Calculated properties

[BLYP] MnP-type CrAs (remark: in its own antiferromagnetic order): net magnetic moment = 0.00 μB per formula unit
[DFT (r2SCAN)] TiRu3B2 in C2/m, No. 12: net moment = 0.00 μB/formula unit
[B3LYP] PbCu16Al16Te15S16 in P1, No. 1: net magnetic moment = 0.00 μB/formula unit
[r2SCAN+rVV10] Sr4LaBiTe4 in I4/m: net magnetic moment = 0.00 μB per formula unit
[rev-vdW-DF2] Na3HO in R-3, No. 148: net magnetic moment = 0.00 μB per formula unit
[r2SCAN+rVV10] Rb2ZnSiS4 in I-4, No. 82: total spin moment per formula unit = 0.00 μB
[r2SCAN+rVV10] Cs10CrAs14O4I2 in P1: net magnetic moment = 0.00 μB per formula unit
[DFT (r2SCAN)] ScMn6GaGe5 in P-6m2, No. 187: total spin moment per formula unit = 0.00 μB
[DFT-PBE] Ba3EuO4 in Pm-3m, No. 221 (remark: another spin order may be lower): net magnetic moment = 7.00 μB/formula unit
[r2SCAN+rVV10] C14H18N12NiO8 in P-1, No. 2: magnetic moment per formula unit = 2.00 μB
[DFT (r2SCAN)] Cr3Fe3Ga2 in Pmmm, No. 47 (remark: doubtful; another spin order may be lower): magnetic moment per formula unit = 8.96 μB
[r2SCAN+rVV10] NiCo3 in Pmmm, No. 47 (remark: another spin order may be lower): net magnetic moment = 6.29 μB per formula unit